First-principles data

Compound  Symmetry  Method  Calculated excess of the least direct gap over the band gap, by the optimally tuned hybrid [eV]
rhombohedral ZnIn3AsSe4  R3m  an optimally tuned hybrid (PBE-based, with a spin-orbit correction)  0.00
tetragonal ordered Mg0.5Cd0.5SiP2  I-4  an optimally tuned hybrid (PBE-based, with a spin-orbit correction)  0.00
monoclinic Sr2Ti3Ta4O18  P21/c  an optimally tuned hybrid (PBE-based, with a spin-orbit correction)  0.08
MgZn3S4  P-43m  an optimally tuned hybrid (PBE-based, with a spin-orbit correction)  0.00
schmitterite (UTeO5)  -  an optimally tuned hybrid (PBE-based, with a spin-orbit correction)  0.02